Calculated properties

Compound  Symmetry  Method  Remark  Net moment per formula unit [μB]
KNaSb₂Se₄  P-1  r²SCAN+rVV10  -  0.00
sodium niobium selenide (NaNbSe₂)  P6₃/mmc  HSEsol  -  0.00
Li₇CdMn₆S₇Br₇  P2/m  r²SCAN+U+rVV10  -  0.00
KBaMnUO₆  P4/nmm  r²SCAN  -  0.00
Hf₂TaRe intermetallic  Fm-3m  r²SCAN+rVV10  -  0.00
LiNd2O3H  Immm  SCAN+rVV10  other calculations of this phase find no net moment  6.00
VNi intermetallic  Pm-3m  BLYP  another spin order may be lower  1.66
TbCuTeS  P2₁/c  HSE06  4f moments left out  0.00
silver copper fluoride (Ag₃CuF₆)  R-3  r²SCAN  -  0.00
CaPd3Ti4O12  I23  r²SCAN  -  0.00
manganese bismuth antimonide (Mn₃BiSb)  P-6m2  r²SCAN  -  0.00
BaSrSF₂  I4mm  r²SCAN  -  0.00
SmNiTl  P-62m  PBEsol  4f moments left out  0.00
calcium manganese fluoride (CaMnF₆)  C2/m  HSEsol  other calculations of this phase find no net moment  3.00
Si₇C₇H  P-3m1  r²SCAN+rVV10  -  0.00
MnCo2Cr2O8  C2/m  r²SCAN  another spin order may be lower  1.00
sodium yttrium telluride (NaYTe₂)  R3m  r²SCAN  -  0.00
Ni₅Cu₂Au₂ intermetallic  Immm  r²SCAN  another spin order may be lower  2.79
Ni₇Ag intermetallic  Fm-3m  rev-vdW-DF2  another spin order may be lower  3.85
dysprosium nickel antimonide (DyNiSb)  F-43m  PBE  other calculations of this phase find no net moment  4.94
VRhPtZn intermetallic  I-4m2  PBEsol  doubtful: it relaxed to a cell whose proportions differ from the given one's by over 8%  0.25
chalcocyanite (copper(II) sulfate)  -  LDA  in its own antiferromagnetic order  0.00
zircon-type terbium arsenate  -  r²SCAN  4f moments left out  0.00
InSb (indium antimonide)  P4/mmm  r²SCAN  -  0.00
mercury tin selenide (Hg₂SnSe₄)  Pc  HSE06  -  0.00
L10 CoPt  -  r²SCAN  -  2.45
rubidium copper oxide (RbCu₃O₄)  P4/mmm  r²SCAN  -  0.00
GeSi₂O₆  I2₁2₁2₁  PBE  -  0.00
VPt₂Zn intermetallic  P4/mmm  r²SCAN  -  0.00
Ba₂YNbO₅(O₂)  Cm  r²SCAN  -  0.00
scandium sulfide (Sc₄S)  R-3m  r²SCAN  the magnetic order is undecided  0.00
nickel gallium oxide (Ni₇Ga₂O₁₀)  P-1  HSE06  -  2.00